At the r²SCAN level, Ba2HfTiN4 in P4mm shows a unit cell volume of 135.5 Å³ and a number of formula units Z of 1.
According to PET-OMAD-S (machine-learned potential), SrCd2Br5Cl in Cm has a unit cell volume (Z = 2) of 571.8 Å³ and a volume per atom of 31.77 Å³.
According to WC, Ba2CdBi2 in Cmc21 has a unit cell volume (20 atoms) of 758.0 Å³.
According to BEEF-vdW, AlIn2N2Sb in Cm has a unit cell volume (12 atoms) of 235.0 Å³.
According to r2SCAN+rVV10, CaSn2 in R-3m has a cell volume V (hexagonal axes, Z = 3) of 279.4 Å³ and a volume per atom of 31.04 Å³.
According to GGA-PBEsol, MgCdZn2Te4 in Pmm2 has a unit-cell volume of 251.0 Å³ and a number of formula units Z of 1.
According to PET-OMat-S (machine-learned potential), In2GaPAs2 in P3m1 has a unit-cell volume of 159.7 Å³ and a number of atoms in the cell of 6.
According to PET-MAD-S 1.6 (machine-learned potential), Ag2Al3 in I4/mmm has a unit-cell volume (10 atoms) of 167.0 Å³ and a volume per atom of 16.70 Å³.
According to optB86b-vdW, IrSn2 in P42/mnm has a unit cell volume of 150.0 Å³ and a number of formula units Z of 2.
At the r2SCAN+rVV10 level, GdRh2 in Fd-3m shows a unit cell volume (24 atoms) of 420.5 Å³ and a volume per atom of 17.52 Å³.
According to r2SCAN+rVV10, Cs2TlBiSe3 in P213 has a unit cell volume of 1051 Å³ and a number of formula units Z of 4.
At the r²SCAN level, Zr2TiSnO8 in Pmma shows a unit cell volume (24 atoms) of 290.3 Å³.
At the DFT-LDA level, TiAuZn2 in F-43m shows a cell volume V (16 atoms) of 233.1 Å³ and a volume per atom of 14.57 Å³.
According to HSE, Ba2Ir2Al7Tl in P2/m has a cell volume (12 atoms) of 265.7 Å³.
According to r²SCAN, TiReMn in P-3m1 has a unit cell volume of 81.30 Å³, a number of atoms in the cell of 6 and a volume per atom of 13.55 Å³.
At the GGA-PBE level, Ba4Zr3PbO12 in Im-3m shows a unit cell volume (Z = 2) of 625.7 Å³.
According to GGA-PBEsol, ordered Cd0.5Zn0.5Te in P3m1 has a conventional cell volume (8 atoms) of 248.6 Å³ and a volume per atom of 31.08 Å³.
At the AM05 level, full-Heusler Co2FeSi shows a cell volume of 169.6 Å³ and a number of formula units Z of 4.
According to r2SCAN+D3(BJ), CsTlIF2 in Imm2 has a cell volume of 606.5 Å³, a number of formula units Z of 4 and a volume per atom of 30.33 Å³.
According to PET-OMAD-S (machine-learned potential), antimony in Im-3m has a unit cell volume (2 atoms) of 51.88 Å³ and a volume per atom of 25.94 Å³.
According to MACE-MPA-0 (machine-learned potential), RuPtNi6Si8 in Pm has a unit cell volume of 204.3 Å³ and a number of formula units Z of 1.
At the PBE+D3 level, GaAl3As4 in I-42m shows a unit cell volume of 372.1 Å³ and a number of formula units Z of 2.
At the PBEsol+D3(BJ) level, Sn4SiGe3 in Cm shows a volume of the unit cell of 445.4 Å³, a number of formula units Z of 2 and a volume per atom of 27.84 Å³.
At the r2SCAN+U level, VMoO5F in Pc shows a cell volume V of 408.3 Å³ and a number of atoms in the cell of 32.